formula	symmetry	functional	remark	result
ScV	R-3m	DFT-PBE	doubtful	cell volume (hexagonal axes, 6 atoms) 108.3 Å³
RbNaCa₂P₂ (rubidium sodium calcium phosphide)	#99	PET-MAD-S 1.6 (machine-learned potential)	-	cell volume (6 atoms) 183.8 Å³
BaAuSeF	#67	hybrid DFT (HSE06)	-	cell volume 382.6 Å³; number of formula units Z 4; volume per atom 23.91 Å³
Al5CrO6(OH)6	Cm	r2SCAN+U	-	cell volume 392.6 Å³; number of formula units Z 2; volume per atom 8.180 Å³
LiAgIn₂Te₄ (lithium silver indium telluride)	#17	DFT (r2SCAN)	-	cell volume (16 atoms) 539.7 Å³; volume per atom 33.73 Å³
Rb₃CdH₅ (rubidium cadmium hydride)	#140	PET-MAD-S 1.6 (machine-learned potential)	-	cell volume 758.1 Å³; number of atoms in the cell 36
Pb₅SSe₂Te₂	#160	DFT (r2SCAN)	-	cell volume (hexagonal axes) 927.3 Å³; number of formula units Z 3; volume per atom 30.91 Å³
Sc₃Ru₄Al intermetallic	#47	DFT (r2SCAN)	-	cell volume (8 atoms) 124.2 Å³
SnGeSi₈	#44	revTPSS	-	cell volume 433.4 Å³; number of atoms in the cell 20
Fr₂MoI₆ (francium molybdenum iodide)	#225	r2SCAN+U+rVV10	-	cell volume 1522 Å³; number of atoms in the cell 36
AlWO4	P-1	r2SCAN+U	-	cell volume (12 atoms) 118.0 Å³
NaCaYCdF8	Pmmm	DFT (r2SCAN)	-	cell volume (Z = 1) 157.7 Å³